{"formula": "AuIn2Te", "sg": "Pmn21, #31", "xc": "r2SCAN+rVV10", "states at the Fermi level [per eV per atom]": 0.18}
{"formula": "Sc6AsP2Sb3", "sg": "C2/m", "xc": "r2SCAN", "density of states within about 0.4 eV of the Fermi level [states/eV per atom]": 0.194}
{"formula": "Rb2TlNpSe4", "sg": "P2/m, #10", "xc": "r2SCAN+rVV10", "formation energy [eV per atom]": -1.25}
{"formula": "AgTaO3", "sg": "R3c, #161", "case": "T = 300 K", "xc": "r2SCAN", "isochoric heat capacity [MJ/(m³ K)]": 2.82, "cubic forces at classical thermal displacements percent of harmonic": 16}
{"formula": "Ca2FePdN", "sg": "P4/mmm, #123", "xc": "r2SCAN", "width of hyperbolic range [eV]": 0.00, "mean interband ε2 from 800 to 2500 nm": 20}
{"formula": "Hf2InAlC", "sg": "P4/mmm", "xc": "PBEsol", "lowest optical phonon at the zone centre (negative if imaginary) [cm⁻¹]": 110.6}
{"formula": "CuMoO4", "sg": "Cmcm, #63", "xc": "r2SCAN", "nearest neighbours (Mo–O) [Å]": 1.71, "nearest neighbours (Cu–O) [Å]": 1.98}
{"formula": "Ag4CuPd3O8", "sg": "C2/m", "xc": "r2SCAN", "nearest neighbours (Cu–O) [Å]": 1.89, "nearest neighbours (Pd–O) [Å]": 1.98, "nearest neighbours (Ag–O) [Å]": 2.00}